Simulation summary

[DFT (r2SCAN)] Cs2O6SnTe in No. 146: lowest zone-centre optic mode frequency (negative when imaginary) = 79.92 cm^-1, orientationally averaged electronic relative permittivity ε_r,∞ = 3.032, direction-averaged n(0) = 1.741, birefringence (n_e − n_o) = -0.106
[r2SCAN+rVV10 with HSE06 band edges] film of SnO(001) on ZnO(11-20): valence-band edge of the film above that of the substrate = 1.67 eV, conduction-band edge of the film above that of the substrate = -0.614 eV
[r2SCAN+rVV10 shifted to the HSE06 gap] ZnC4N4H2S6 in No. 60: static refractive index n(0) = 2.07, optical dielectric constant = 4.27, optical constant n at 589 nm = 2.17, optical birefringence (λ → ∞) = 0.359, optical anisotropy Δn (589 nm) = 0.420, Abbe value = 13
[r2SCAN+rVV10] sulvanite Cu3NbTe4 in No. 215: Cu-projected mean phonon frequency = 139 cm^-1, Nb-projected mean phonon frequency = 209 cm^-1, Te-projected mean phonon frequency = 121 cm^-1
[hybrid DFT (HSE06)] MnO7P2Zn in No. 14: theoretical VBM–CBM gap = 4.94 eV
[BLYP+SOC] CuIn2PSe2 in No. 119, pressure: 2 GPa: atomic volume = 26.4 Å^3/atom
[PET-OMat-S (machine-learned potential)] AlIn5P5Sb in No. 156, under uniaxial strain of +1% in the [1-100] direction: energy relative to the unstrained structure = 0.619 meV/atom, uniaxial stress (tension positive) = 0.727 GPa
[DFT (r2SCAN)] B4TaZr in No. 191: mass per unit volume = 9.05 g/cm3, energy relative to competing phases = 13 meV/atom, cohesive energy E_c = 7.29 eV/atom, DOS at E_F = 0.21 per eV per atom
[DFT-PBEsol] LiP in P21/c, Ca substituting for Li (9-fold site), 1 in 32: ΔE_sub = 0.19 eV
[DFT (r2SCAN)] AcK3O6Tl2 in No. 12: electron effective mass along the b axis = 0.33 m₀, electron mass 24° off the [101] direction = 0.34 m₀, electron mass 18° off the [10−1] direction = 0.49 m₀
[r2SCAN+rVV10] Fe2GeMnOsTa (010) surface in No. 36: work function φ = 4.43 eV
[r2SCAN+rVV10] C16H20MnN6O8 in P-1: distance to the convex hull = 173 meV/atom, cohesive energy E_c = 4.86 eV/atom, mass per unit volume = 1.83 g/cm3
[hybrid DFT (HSE06)] AgBr4NaSr in No. 74: theoretical minimum direct band gap = 4.20 eV, theoretical SOC-corrected band gap = 4.14 eV
[r2SCAN+rVV10] BrCl4In5 in No. 87: density of states effective mass for electrons = 1.4 m₀, effective density of states in the conduction band at room temperature = 4.1e+19 cm⁻³, energy difference between the first and second conduction bands = 0.66 eV, valence-band hole effective mass = 0.53 m₀, hole DOS mass m_dh = 2.1 m₀, effective density of states in the valence band at room temperature = 7.5e+19 cm⁻³
[DFT (r2SCAN)] Co2TaTi in No. 123: free-carrier plasma frequency = 4.02 eV, RMS Fermi velocity = 3.50 ×10⁵ m/s, resistivity–mean free path product (ρλ) = 12.7 ×10⁻¹⁶ Ω m², minimum plasma frequency = 3.95 eV, largest principal value of ω_p = 4.06 eV, figure of merit ρλ along the optimal transport axis = 12.2 ×10⁻¹⁶ Ω m²
[DFT (r2SCAN)] Ag5Al2Ba in No. 71: free-carrier plasma frequency = 5.03 eV, RMS Fermi velocity = 7.18 ×10⁵ m/s, resistivity–mean free path product (ρλ) = 14.8 ×10⁻¹⁶ Ω m², minimum plasma frequency = 3.66 eV, largest principal value of ω_p = 6.01 eV, figure of merit ρλ along the optimal transport axis = 10.9 ×10⁻¹⁶ Ω m²